Calculated properties

formula, space group, system, functional, remark, result
AsIO5, Cc, -, DFT (r2SCAN), -, per-atom electron population of the occupied O(2p) states 4.8; occupied O 2p band centre relative to the VBM -2.63 eV
YSbSe3, P2_1/m, native selenium interstitial, r2SCAN+rVV10 with HSE06 band edges, further charges may be stable, "E_ZPL (electron capture, initial charge -1) 1.03 eV; dFC (electron capture, initial charge state -1) 0.32 eV; mean phonon energy Eph for capture of an electron by the -1 charge state 20 meV; lower bound to the Huang-Rhys S factor for electron capture at a centre in charge state -1 16.1; classical barrier for nonradiative electron capture in the -1 charge state 0.40 eV; emission peak energy for radiative electron capture in charge state -1 0.71 eV"
yttrium nickel boride (YNiB4), Cmmm, -, DFT (r2SCAN), -, reflectivity for light of wavelength 450 nm 41 %; reflectivity for light of wavelength 550 nm 39 %; reflectivity for light of wavelength 633 nm 40 %; reflectivity for light of wavelength 650 nm 40 %
manganese cobalt silicide (MnCoSi2), P2_1, -, DFT (r2SCAN), -, average volume per atom 11 Å^3/atom
Sc2HfTi6 intermetallic, P6/mmm, -, DFT (r2SCAN), -, site magnetic moment (max.) 0.57 Bohr magnetons; volume magnetization μ0M 0.00 T; magnitude of the spin polarisation of the Fermi-level density of states 0.00 %; magnetic energy difference ΔE = E_other − EFM (lowest-energy other order) -23 meV per magnetic atom
Mg3ZrRh4, P4/mmm, -, DFT (r2SCAN), -, imaginary dielectric function ε2 (interband only) at 3 eV 11; imaginary dielectric function ε2 (interband only) at 5 eV 8.9
amorphous Ga46Zn37W17 oxide, -, -, r2SCAN+rVV10, a learned potential made the glass, optical dielectric constant 3.69; static dielectric constant 11.5
potassium thallium manganese bromide (K2TlMnBr6), P-1, -, r2SCAN+U+rVV10, -, shortest Mn–Br bond length 2.55 Å; shortest Tl–Br bond length 2.75 Å; shortest K–Br bond length 3.14 Å